r²SCAN run on La2MgRh3Sb4 (P-4m2) finished: energy above the convex hull = 69 meV per atom, atomization energy per atom = 4.52 eV/atom, DOS at EF = 0.38 per eV per atom, bare Sommerfeld coefficient = 9.0 mJ/(mol K²), density = 8.03 g/cm3, energy of formation including the spin-orbit interaction = -0.904 eV/atom
r²SCAN run on MgCd2STe2 (Cm) finished: lowest ω_opt(Γ) (< 0 if imaginary) = 41.43 cm-1, average linear CTE at room temperature = 5.128 ×10⁻⁶ K⁻¹, Gruneisen gamma at room temperature = 0.547, constant-pressure heat capacity at room temperature = 142.32 J/(mol K), entropy at 298.15 K = 244.80 J/(mol K)
r²SCAN run on Ag2Pt3Pd4 (No. 12) finished: energy above the convex hull = 68 meV per atom, atomization energy per atom = 4.35 eV/atom, DOS at EF = 1.31 per eV per atom, bare Sommerfeld coefficient = 27.90 mJ/(mol K²), density = 14.6 g/cm3, energy of formation including the spin-orbit interaction = 0.007 eV/atom
PBEsol+DMFT run on TaNbGe (No. 139) finished: electronic specific-heat coefficient γ = 4.122 mJ/(mol K²)
PBEsol+DMFT run on niobium tetratelluride (NbTe4) (No. 124), +1.5% (100) biaxial strain finished: electronic specific-heat coefficient γ = 3.325 mJ/(mol K²)
r²SCAN run on Al2Ru3Hf (No. 123) finished: energy above the convex hull = 28 meV per atom, atomization energy per atom = 6.15 eV/atom, DOS at EF = 0.64 per eV per atom, bare Sommerfeld coefficient = 9.00 mJ/(mol K²), density = 10.21 g/cm3, energy of formation including the spin-orbit interaction = -0.749 eV/atom
r²SCAN run on MgGa2Sn (P4/mmm) finished: energy above the convex hull = 146 meV per atom, atomization energy per atom = 2.63 eV/atom, DOS at EF = 0.38 per eV per atom, bare Sommerfeld coefficient = 3.64 mJ/(mol K²), density = 5.71 g/cm3, energy of formation including the spin-orbit interaction = 0.032 eV/atom
PBEsol+DMFT run on Ni4BGe (P4/mmm) finished: electronic specific-heat coefficient γ = 5.898 mJ/(mol K²)
r²SCAN run on LaIrCuGa5 (Imm2) finished: energy above the convex hull = 57 meV per atom, atomization energy per atom = 4.17 eV/atom, DOS at EF = 0.34 per eV per atom, bare Sommerfeld coefficient = 6.48 mJ/(mol K²), density = 8.60 g/cm3, energy of formation including the spin-orbit interaction = -0.518 eV/atom
PBEsol+DMFT run on Ta2TiZrSi2 (No. 107) finished: electronic specific-heat coefficient γ = 7.488 mJ/(mol K²)
r²SCAN run on sphalerite-type cadmium telluride (CdTe), at a pressure of 1 GPa finished: Gruneisen gamma at room temperature = 0.492, constant-pressure heat capacity at room temperature = 48.74 J/(mol K), entropy at 298.15 K = 94.60 J/(mol K); vs measured: CdTe (F-43m) at ambient pressure: Grüneisen parameter -0.85 (limit T to 0 K, from thermal data), heat capacity 50.4 J/(mol K) (300 K), standard entropy 100 J/(mol K) (single crystal, 298 K)
r²SCAN run on PdBi2CaO6 (No. 146) finished: entropy of lattice vibrations at 50 K = 27 J/(mol K), entropy of lattice vibrations at 100 K = 75 J/(mol K), entropy of lattice vibrations at 200 K = 168 J/(mol K), entropy of lattice vibrations at 298 K = 243 J/(mol K), entropy of lattice vibrations at 600 K = 399 J/(mol K), entropy of lattice vibrations at 1000 K = 522 J/(mol K)